1. half-Heusler ZrCoSn: DFT-r2SCAN density of states at the Fermi energy 1.01 per eV per atom
2. Lu1 Nb1 O4 (Cmcm, No. 63): DFT-r2SCAN wavenumber of the lowest-lying optical phonon at the Brillouin zone centre (negative if imaginary) 87.89 1/cm, average ε∞ 3.550, static refractive index n(0) averaged over directions 1.884
3. Pd2OF2 (P1): r2SCAN shifted to the HSE06 gap refractive index for 589 nm light polarised at an angle of 26° to the a-axis 1.88, refractive index n for 589 nm light polarised at 31° to the c axis 2.43, n (λ = 589 nm, E at 26° to b) 2.80
4. half-Heusler TaCoSn, hole trapped by its own lattice distortion: DFT-r2SCAN (remark: no self-trapped carrier was found) polaron binding energy 0.00 eV